Computed values

compound; symmetry; method; formation energy [eV per atom]
Sr2CN2BrI; Cm, monoclinic; LAK; -1.63